BN in P6₃/mmc, #194 | the RPA on formation and cohesion (on r2SCAN's orbitals) | cohesive energy by the RPA 6.48 eV per atom | formation energy by the RPA -1.29 eV per atom [observed: cohesive energy 6.6 eV per atom (hexagonal), formation enthalpy -254 kJ/mol (hexagonal (graphite-like))]
NaCl-type OSr | the RPA on formation and cohesion (on r2SCAN's orbitals) | cohesive energy by the RPA 5.03 eV per atom | formation energy by the RPA -3.034 eV per atom [observed: cohesive energy 239.8 kcal/mol, formation enthalpy -141.1 kcal/mol (NaCl type)]